Computed values

- ZnVF₄ (space group I4₁md): DFT (r2SCAN) stabilisation energy of spiral magnetic order with respect to the lowest-energy collinear order 0.0 meV per magnetic atom, spin-spiral rotation angle per unit length 0 ° per nm, angle away from parallel or antiparallel alignment for the spiral's nearest rotating spins 0.00 °